## γ-N₃Nb₄ (#139), dilute Tc dopant
r2SCAN meta-GGA results
E_sol(Tc): 1.25 eV
dissolution energy of technetium at saturation: 1.62 eV
ΔV per Tc atom: -2.5 Å³